Sc₄GaC₂Bi [No. 187] was studied in r2SCAN meta-GGA, where its plasma energy ħω_p equals 4.37 eV, its root-mean-square Fermi velocity equals 6.80 ×10⁵ m/s, its ρ0λ product equals 21.6 ×10⁻¹⁶ Ω m², its lowest plasma frequency ωp equals 0.51 eV, its largest principal plasma frequency equals 5.33 eV and its product of resistivity and electron mean free path along the most favourable axis equals 14.6 ×10⁻¹⁶ Ω m².

The (100) surface of ThCrS₃ [No. 62] (outermost layer 2 S, subsurface Th and S) was studied in r2SCAN meta-GGA, where its outward relaxation of surface S atoms relative to the slab center equals -0.05 Å.

Within r2SCAN meta-GGA, Sc₂MnSe₂S₂ [No. 8] is found to have a Δa/a (%) per 1% ΔV/V of 0.44, a percent change in lattice parameter b per 1% change in volume of 0.31 and a per cent change in c-axis length for a unit-cell volume change of 1 per cent of 0.30.

Within r2SCAN meta-GGA, CrVTi [No. 38] is found to have a DOS at the Fermi level of 1.24 per eV per atom.